Computed values

1. WC-type VN: r2SCAN CIELAB lightness 77, CIELAB red-green coordinate a* 0.00, b* -4, CIELAB chroma C* 4